First-principles data

potassium pentafluorotellurate (KTeF5) (space group Pbcm, orthorhombic); r2SCAN+rVV10; unit cell volume: 460.0 Å³; number of atoms in the cell: 28
Ni2Cu2TeO6 (space group C2/m, monoclinic); DFT (r2SCAN); cell volume V: 245.2 Å³; number of formula units Z: 2
Ru5Ta (space group Cmmm, orthorhombic); rev-vdW-DF2; cell volume V (Z = 2): 171.3 Å³
Se2Cl (space group C2/m, monoclinic); vdW-DF3-opt1; cell volume (12 atoms): 297.9 Å³; volume per atom: 24.83 Å³
InV5 (space group Cmmm, orthorhombic); r2SCAN+SOC; unit-cell volume: 173.7 Å³; number of atoms in the cell: 12
TlFrI2 (space group R-3m, rhombohedral); hybrid DFT (HSE06); conventional cell volume (hexagonal axes, 12 atoms): 638.2 Å³
Al13Mg3 (space group Amm2, orthorhombic); DFT (r2SCAN); volume of the conventional unit cell (32 atoms): 543.7 Å³
RhFe2YGe2 (space group Cmmm, orthorhombic); DFT (PBE); cell volume (12 atoms): 188.6 Å³
VCr2K3O6 (space group C2/m, monoclinic); DFT (r2SCAN); cell volume V: 289.4 Å³; number of atoms in the cell: 24
rubidium hexafluorobromate(V) (RbBrF6) (space group R-3m, rhombohedral); DFT (PBEsol); cell volume (hexagonal axes): 403.0 Å³; number of atoms in the cell: 24
TiZr2N4 (space group Fd-3m, cubic); DFT (r2SCAN); cell volume: 715.1 Å³; number of formula units Z: 8
LaSiTe3 (space group R-3, rhombohedral); r2SCAN+rVV10; unit-cell volume (hexagonal axes, Z = 6): 1079 Å³